compound	symmetry	theory	result
corundum-type gallia	-	SevenNet-l3i5+D3(BJ) (machine-learned potential)	unit-cell volume (hexagonal axes) 296.9 Å³; number of atoms in the cell 30
CoNi2Si4	R-3m	DFT (r2SCAN)	unit-cell volume (hexagonal axes) 266.6 Å³; number of atoms in the cell 21
Pd4Zn3Al	I4/mmm	PET-OMat-S (machine-learned potential)	unit-cell volume (Z = 2) 231.9 Å³
V2W	C2/m, #12	hybrid DFT (HSE06)	unit-cell volume 84.05 Å³; number of formula units Z 2
CoCu	C2/m, #12	PET-OMat-S (machine-learned potential)	unit-cell volume 136.3 Å³; number of atoms in the cell 12
C10H14Cl4N4Zn	C2/c	r²SCAN+rVV10	unit-cell volume 1502 Å³; number of formula units Z 4
Fe3Co3Ga2C	P4mm	PET-OMat-S (machine-learned potential)	unit-cell volume 100.2 Å³; number of formula units Z 1
tungsten mononitride	P6_3mc, #186	DFT (r2SCAN)	unit-cell volume 47.03 Å³; number of formula units Z 2
w-BN	P63mc	non-SCC DFTB+LJ (tight binding)	unit-cell volume 26.56 Å³; number of formula units Z 2
Ti3V3MoMn	R-3	MACE-MPA-0 (machine-learned potential)	unit-cell volume (hexagonal axes, Z = 6) 697.2 Å³
LuB12H12	C2/c, #15	DFT (r2SCAN)	unit-cell volume 999.0 Å³; number of formula units Z 4; volume per atom 9.990 Å³
Pt2Al3	P-3m1, #164	optB88-vdW	unit-cell volume (Z = 1) 81.40 Å³; volume per atom 16.28 Å³
CsKLi4AsP	Pmm2, #25	PET-MAD-S 1.6+D3(BJ) (machine-learned potential)	unit-cell volume 189.1 Å³; number of formula units Z 1
iridium dioxide	Pa-3, #205	DFT-PBEsol	unit-cell volume 116.0 Å³; number of atoms in the cell 12
Li3Cu3V2O8	Pm	DFT (r2SCAN)	unit-cell volume 175.2 Å³; number of formula units Z 1
HfPdAg	P4/nmm, #129	DFT (r2SCAN)	unit-cell volume (Z = 2) 106.0 Å³